DFT results

## AuIn3P2Te2 (P-4m2)
LDA results
formation energy per atom: -0.09 eV per atom

## Pd3Zn10 (Cm)
r²SCAN results
formation energy per atom: -0.35 eV per atom

## CsClF2 (R-3m)
r²SCAN results
formation energy per atom: -1.84 eV per atom

## TaNi2P2 (P-3m1)
RPA@r2SCAN results
formation energy per atom: -0.57 eV per atom

## ZnIn2Se4 (P-42m)
HSE results
formation energy per atom: -0.73 eV per atom

## Sc6RhTe2 (P-62m)
r²SCAN results
formation energy per atom: -0.87 eV per atom

## Fr4As2S5 (Cm)
r2SCAN+rVV10 results
formation energy per atom: -0.96 eV per atom

## BaCuZnAl (R3m)
LDA results
formation energy per atom: -0.21 eV per atom

## Ra4BaO5 (R-3m)
r2SCAN+rVV10 results
formation energy per atom: -2.65 eV per atom

## La6As2PSb3 (C2/m)
PET-MAD-S 1.6 (machine-learned potential) results
formation energy per atom: -1.65 eV per atom

## LaNiC2 (Amm2)
vdW-DF-cx results
formation energy per atom: -0.33 eV per atom

## Li2Tl2NpS4 (C2/m)
r²SCAN results
formation energy per atom: -1.29 eV per atom